Calculated properties

With HSE, we obtain for Sr2NiTeO6 (space group P-1) a conventional cell volume (Z = 1) of 123.7 Å³ and a volume per atom of 12.37 Å³.

With rev-vdW-DF2, we obtain for Sn2SbVO6 (space group Amm2, no. 38) a conventional cell volume (20 atoms) of 319.9 Å³.

With PET-MAD-S 1.6 (machine-learned potential), we obtain for cubic BaTiO3 (space group Pm-3m, no. 221) a conventional cell volume (Z = 1) of 63.71 Å³.

With PET-OMat-S (machine-learned potential), we obtain for Ru2PtNiAl4 (space group P4/mmm) a conventional cell volume of 107.8 Å³ and a number of formula units Z of 1.

With r²SCAN, we obtain for Li2CaSiSe4 (space group I-42m, no. 121) a conventional cell volume (16 atoms) of 360.8 Å³.

Calculations on bct C (space group I4/mmm, no. 139) with SevenNet-0 (machine-learned potential) yield a conventional cell volume (8 atoms) of 48.11 Å³.

With rSCAN, we obtain for ordered In0.25Al0.75As (space group R3m, no. 160) a conventional cell volume (hexagonal axes, 24 atoms) of 580.2 Å³.

With rev-vdW-DF2, we obtain for YIn2N3 (space group Immm, no. 71) a conventional cell volume of 163.4 Å³, a number of atoms in the cell of 12 and a volume per atom of 13.62 Å³.

With rigid-ion Morse (force field), we obtain for ZrSn7O16 (space group P1, no. 1) a conventional cell volume of 266.6 Å³ and a number of formula units Z of 1.

Calculations on bismuthinite (Bi2S3) with r2SCAN+D3(BJ) yield a conventional cell volume (20 atoms) of 500.6 Å³.

Calculations on BaGeF6 (space group R-3m, no. 166) with PET-OMat-S (machine-learned potential) yield a conventional cell volume (hexagonal axes, 24 atoms) of 350.9 Å³.

With LDA, we obtain for La4BiAsSb2 (space group P2/m, no. 10) a conventional cell volume (8 atoms) of 256.8 Å³.

With rev-vdW-DF2, we obtain for NbWTe4 (space group P-6m2) a conventional cell volume of 156.0 Å³, a number of atoms in the cell of 6 and a volume per atom of 25.99 Å³.

Calculations on tetragonal LaC2 (space group I4/mmm) with PET-MAD-S 1.6 (machine-learned potential) yield a conventional cell volume of 103.3 Å³, a number of formula units Z of 2 and a volume per atom of 17.22 Å³.

Calculations on BaRhSi (space group P4/nmm, no. 129) with r2SCAN+rVV10 yield a conventional cell volume (Z = 2) of 165.2 Å³.

With LDA, we obtain for NaBiNb2S4 (space group R-3m, no. 166) a conventional cell volume (hexagonal axes, Z = 3) of 452.6 Å³ and a volume per atom of 18.86 Å³.

With SevenNet-l3i5 (machine-learned potential), we obtain for Co2RuNi2Al5 (space group P4mm, no. 99) a conventional cell volume of 122.9 Å³, a number of formula units Z of 1 and a volume per atom of 12.29 Å³.

With r²SCAN, we obtain for GdCuIn (space group P-62m, no. 189) (remark: doubtful: it relaxed to a cell whose proportions differ from the given one's by over 8%) a conventional cell volume of 192.0 Å³ and a number of formula units Z of 3.

With MS2, we obtain for A15 Nb3Sn (space group Pm-3n, no. 223) a conventional cell volume (8 atoms) of 146.5 Å³.

Calculations on ThTiPO (space group P4/nmm) with r2SCAN+rVV10 yield a conventional cell volume of 135.7 Å³ and a number of atoms in the cell of 8.

With rVV10, we obtain for C12H14Ru (space group P212121, no. 19) a conventional cell volume of 907.5 Å³ and a number of atoms in the cell of 108.

Calculations on NaTl3Cl4 (space group Pm-3m) with r2SCAN+rVV10 yield a conventional cell volume (8 atoms) of 244.6 Å³.

Calculations on C54 TiSi2 with GGA-PBEsol yield a conventional cell volume (Z = 8) of 330.9 Å³.

Calculations on Al5GaP2As4 (space group C2) with SevenNet-l3i5 (machine-learned potential) yield a conventional cell volume (24 atoms) of 429.5 Å³.